BaSr<sub>8</sub>As<sub>6</sub> in R-3 by r²SCAN+rVV10 => basal-plane hole effective mass 1.8 m_e, hole eff. mass (c direction) 0.20 m_e
MgPt<sub>3</sub>(SO<sub>4</sub>)<sub>6</sub> in R3 by r2SCAN meta-GGA => basal-plane hole effective mass 39 m_e
BiZnFeO<sub>5</sub> in P2<sub>1</sub>/c by r²SCAN+U => hole effective mass along [010] 2.6 m_e, effective mass of holes at an angle of 2° to [10−1] 6.7 m_e, effective mass of holes at an angle of 27° to [101] 10 m_e
thallium indium uranium chloride TlIn2UCl8 in P2/m, No. 10 by r²SCAN+rVV10 => hole effective mass at 7° from the c axis 3.7 m_e, hole effective mass along [010] 5.6 m_e, hole mass 7° off the bc-plane normal 20 m_e
BaSnO<sub>3</sub> in P2<sub>1</sub>/c by r2SCAN meta-GGA => effective mass of holes at an angle of 4° to [10−1] 3.0 m_e, hole effective mass along [010] 5.7 m_e, effective mass of holes at an angle of 2° to [101] 8.2 m_e
Pb3ZrTi2O9 in Cm by r2SCAN meta-GGA => hole effective mass along [010] 0.47 m_e, effective mass of holes at an angle of 22° to [10−1] 0.50 m_e, m<sub>h</sub>* along [101] 1.2 m_e
YIn<sub>4</sub>Br<sub>7</sub> in C2/m by r²SCAN+rVV10 => hole effective mass along [010] 0.64 m_e, m<sub>h</sub> at 19° to the (001) plane normal 1.8 m_e, hole effective mass at 19° from the a axis 3.0 m_e
KCu<sub>2</sub>MoBr<sub>8</sub> in P-1 by r²SCAN+U+rVV10 => hole effective mass at 2° from the a axis 2.0 m_e, effective mass of holes at an angle of 11° to [011] 13 m_e, effective mass of holes at an angle of 12° to [01−1] 25 m_e
Bi<sub>4</sub>MnS<sub>7</sub> in C2/m by r2SCAN meta-GGA => hole effective mass at 2° from the a axis 0.72 m_e, hole effective mass along [010] 1.1 m_e, m<sub>h</sub> at 2° to the (001) plane normal 2.3 m_e
RbCr<sub>3</sub>O<sub>5</sub> in C2/m by r²SCAN+U => hole effective mass along [010] 4.8 m_e, hole effective mass at 6° from the c axis 4.9 m_e, hole mass 6° off the bc-plane normal 9.5 m_e
ZnF<sub>2</sub> in Cmce by r²SCAN+rVV10 => a-axis hole effective mass 2.5 m_e, hole effective mass along [010] 4.8 m_e, hole eff. mass (c direction) 15 m_e
CsLuUS5 in Cmcm by r²SCAN+rVV10 => a-axis hole effective mass 1.2 m_e
LaYF6 in P42/m by r2SCAN meta-GGA => basal-plane hole effective mass 12 m_e, hole eff. mass (c direction) 2.3 m_e
Ba<sub>2</sub>Zr<sub>6</sub>BCl<sub>17</sub> in I4/m by r²SCAN+rVV10 => basal-plane hole effective mass 36 m_e, hole eff. mass (c direction) 0.90 m_e
Cs<sub>2</sub>Ag<sub>2</sub>SnTe<sub>4</sub> in Fmm2 by r²SCAN+rVV10 => a-axis hole effective mass 0.35 m_e, hole eff. mass (c direction) 1.3 m_e, hole effective mass along [010] 2.0 m_e
Li<sub>3</sub>Sc<sub>3</sub>ZrS<sub>8</sub> in R-3m by r2SCAN meta-GGA => basal-plane hole effective mass 0.70 m_e, hole eff. mass (c direction) 1.1 m_e